1. VNbO4 [I-4m2]: DFT (PBEsol) volume of the unit cell (12 atoms) 143.5 Å³
2. Li3Cu2O4 [C2/m, no. 12]: MACE-MPA-0 (machine-learned potential) volume of the unit cell (Z = 2) 189.3 Å³, volume per atom 10.52 Å³
3. CsAlS2 [Fd-3m, no. 227]: DFT-LDA volume of the unit cell (32 atoms) 1004 Å³
4. CaMgH4 [I4_1md, no. 109]: PET-OMat-S (machine-learned potential) volume of the unit cell (24 atoms) 309.4 Å³, volume per atom 12.89 Å³